DFT results

1. La2Mg7 [R-3m]: r²SCAN N(EF) 0.74 per eV per atom
2. TiNbIn2 [P4/mmm]: r²SCAN N(EF) 0.49 per eV per atom
3. W3Mo5 [Cmmm]: r²SCAN N(EF) 0.46 per eV per atom
4. Y2NiGe4 [Amm2]: r²SCAN N(EF) 0.32 per eV per atom
5. SrIrInGa [R3m]: r²SCAN N(EF) 0.35 per eV per atom
6. PdIn3 [Pnma]: r²SCAN N(EF) 0.30 per eV per atom
7. Sc2ZrIr3 [Cmmm]: r²SCAN N(EF) 0.34 per eV per atom
8. La4AuGa3 [Pmm2]: r²SCAN N(EF) 0.81 per eV per atom